Computed values

* triclinic Au<sub>3</sub>AgO<sub>4</sub> (P-1, no. 2): vdW-DF3-opt2 unit cell volume (8 atoms) 116.7 Å³